[DFT-r2SCAN] tetragonal Co5Pt4 [I4/mmm]: average Bader volume of Co = 10.3 Å^3, average Bader volume of Pt = 16.6 Å^3
[r2SCAN+U+rVV10] Mg2NiBr6 [C2/m]: average Bader volume of Mg = 5.8 Å^3, average Bader volume of Ni = 11.3 Å^3, average Bader volume of Br = 34.5 Å^3